First-principles data

At the r2SCAN level, a (010)-oriented surface of BiGaIn₂S₆ (P2₁/m) (7.6 Å thin film) shows an average nearest-neighbour interatomic distance of 2.393 Å, a vertical distance between the film's topmost and bottommost nuclei of 7.317 Å and a minimum distance between any two atoms of 2.185 Å. According to HSE06, ClF₄KRb₂SeZr (Imm2) has a calculated E_gap of 4.61 eV. According to r2SCAN, GaS₄SrY (P2₁/m) has an electron DOS effective mass of 0.56 mₑ, a 300 K effective density of conduction-band states N_C of 1.1e+19 cm⁻³, an energy separation between the two lowest conduction bands of 1.07 eV, a hole effective mass of 0.87 mₑ, a hole density-of-states effective mass of 1.5 mₑ and a N_v at room temperature of 4.8e+19 cm⁻³. At the HSE06 level, an arsenic-on-gallium substitution (As_Ga) in O₆₀Ga₄₀ glass (remark: this method failed its lab check; a learned potential made the glass) shows a σ of ε(+2/+1) − E_VBM over sites of 0.25 eV, a σ of ε(+1/0) − E_VBM over sites of 0.20 eV and a σ of ε(+2/0) − E_VBM over sites of 0.14 eV. According to r2SCAN, a (100)-oriented surface of AlBi₂Ti₄ (I4/mcm) (terminated by Ti over Bi) has an outward relaxation of surface Ti atoms relative to the slab center of -0.12 Å. At the r²SCAN+rVV10 level, BiInSe₃ (R3m) shows a shear modulus G of 15 GPa and a Young's modulus of elasticity of 39 GPa. According to r2SCAN, Ni₂SbZr (Fm3̄m) has a ΔE_f of -0.42 eV per atom. At the r²SCAN+rVV10 with HSE06 band edges level, the 2D heterostructure WS₂/GaSe (remark: this method failed a lab check: barrier for holes) shows a ΔE_v (GaSe relative to WS₂) of -0.504 eV. At the r2SCAN level, LaLiO₆RaTe (F4̄3m) shows an energy above the hull (EAH) of 49 meV atom⁻¹, a cohesive energy of 5.05 eV per atom, a density of 7.47 g/cm³ and a formation energy with SOC of -2.413 eV per atom. According to PBEsol, Fe₆₄Si₆₃Sn (Pm3̄m) has a magnetic moment per atom of 0.00 μ_B/atom. At the r²SCAN+rVV10 level, a (010)-oriented surface of ClHORb₂ (P2₁/m) (8.8 Å thin film) shows a surface electron affinity χ of 1.28 eV. At the r²SCAN+SOC level, electrons in the conduction band of Ba₂LaO₈TaZn₂ (P4/mmm) (remark: The undoped crystal's own electrons and holes change the coefficient by 10 μV/K or more up to 10¹⁸ per cm³ at 300 K, up to 10¹⁹ at 600 K and up to 10²⁰ at 900 K, and the second set's often at heavier doping and lower temperature too. Those values hang on the gap, and on giving electrons and holes the same relaxation time. r2SCAN usually makes a gap too narrow. HSE06 gives these bands a gap of 1.27 eV) shows a thermopower at 600 K for a doping level of 1e+18 cm⁻³ of -86 uV/K, a thermopower at 600 K for a doping level of 1e+19 cm⁻³ of -196 uV/K and a thermopower at 600 K for a doping level of 1e+20 cm⁻³ of -126 uV/K. According to r²SCAN+rVV10, Se₄SiSr₂ (Ama2) has a splitting of the top two valence bands of 0.09 eV. At the PBEsol+DMFT at 600 K, paramagnetic level, Co2TaO6 (P-31m) (double counting: following, bands: pbesol, kelvin: 600) shows a PM-state E_gap (DMFT) of 0.0 eV, a DMFT mass enhancement of 1.65, a Sommerfeld coefficient γ per formula unit from DMFT of 48.3 mJ/(mol K²), a max. long-lived local moment m_z (DMFT, PM phase) of 0.45 μ_B and a largest instantaneous local magnetic moment along one axis from DMFT of 1.30 μ_B. According to r²SCAN+rVV10 shifted to the HSE06 gap, Sc2GeBr2 (R-3m) has a long-wavelength refractive index of 3.54, an electronic part of the relative permittivity (ε_el) of 12.5, a refractive index at a wavelength of 589 nm of 2.22, an optical anisotropy Δn in the long-wavelength limit of 0.986, a birefringence at a wavelength of 589 nm of 2.304 and a direct optical absorption onset E_onset at 1 μm⁻¹ of 1.06 eV. According to r2SCAN, S₄Sc₃ (C2/m) has a second-order elastic constant C44 of 46.5 GPa, a second-order elastic constant C55 of 48.9 GPa, a second-order elastic constant C66 of 59.7 GPa, a second-order elastic constant C15 of 5.5 GPa, a second-order elastic constant C25 of -5.2 GPa and a second-order elastic constant C35 of 23.9 GPa. At the r²SCAN+rVV10 level, AgNSr₃ (Pm3̄m) shows a second-order elastic constant C11 of 85.9 GPa, a second-order elastic constant C12 of 20.2 GPa and a second-order elastic constant C44 of 18.9 GPa. According to HSE06+SOC, electrons in the conduction band of O₆PdSrTe (P312) has a largest ratio of power factor to scattering time at room temperature of 14 ×10¹⁰ W/(m K² s), a largest ratio of power factor to scattering time at 600 K of 27 ×10¹⁰ W/(m K² s) and a largest ratio of power factor to scattering time at 900 K of 30 ×10¹⁰ W/(m K² s). At the optPBE-vdW level, Sb substituting for Pb (site 3 of 3) in Pb3Hf2SnO9 (P3m1) (1 in 9) (remark: doubtful: it includes the strain energy of another functional's geometry) shows an energy of substitution of 2.25 eV. According to r2SCAN, CeNpS₃ (Pnma) has an average Bader charge of Ce of 1.87 e, an average Bader charge of Np of 1.89 e and an average Bader charge of S of -1.25 e. According to r²SCAN+U, CsCu₂F₄ (C2/c) has a Cs-site V_zz of -2.62 ×10²¹ V/m², a Cs-site field-gradient asymmetry parameter of 0.53, a magnitude of C_Q(Cs) of 0.217 MHz and a frequency of the uppermost Cs NQR line of 0.045 MHz. According to sX-LDA, Be₅Se₂Te₃ (I4̄m2) (at 6 GPa) has a volume per atom of 18.1 Å³ per atom. According to r2SCAN, Fe₅La (P6/mmm) has a d(log moment)/d(log volume) of 0.66 and a bulk modulus of 101 GPa. According to PBEsol+DMFT, GeV (P2₁3) has a largest screened d-shell local moment in the paramagnetic phase of 0.192 μ_B, a largest instantaneous d-electron local moment of 1.911 μ_B and a quasiparticle mass renormalisation of 1.295. According to r2SCAN, a (110)-oriented surface of potassium ozonide (I4/mcm) (terminated by half a layer of K over O) has a γ_surf of 0.28 J/m2. According to r²SCAN+rVV10, CsIClF (R3m) has an energy above the hull (EAH) of 51 meV atom⁻¹, a cohesive energy of 2.78 eV per atom, a density of 4.21 g/cm³ and a formation energy with SOC of -1.677 eV per atom. According to r2SCAN, TaCoGa2 (P4/mmm) has a ħω_p (intraband, unscreened) of 4.50 eV, a lowest principal unscreened plasma frequency of 2.62 eV, a ħω of the lowest plasmon of 19.13 eV, a quasi-static Q_LSPR (−ε_1/ε_2) at 633 nm of 0.08, a solar absorptance α_s (opaque) of 42 % and a visible light transmission (VLT) through a 10 nm film of 24 %. According to r2SCAN, Ca₂Pd₅Sb₂ (P4/mmm) has a DOS at E_F with SOC of 0.34 per eV per atom. According to r2SCAN, Mn2Ni2GeTe (I-42d) has a volume per atom of 16.0 Å³ per atom. At the r2SCAN level, Hf₃N₆TaZr₂ (C2/m) shows a L* value of 95, an a* (CIELAB colour) of -1, a CIE 1976 b* coordinate of 6 and a CIELAB chroma of 6. According to r2SCAN, MoPt3 (Pmmn) has a magnetic moment per atom of 0.00 μ_B/atom. According to r2SCAN, AlFeHf (Amm2) has a lowest antisite pair formation energy of 0.01 eV.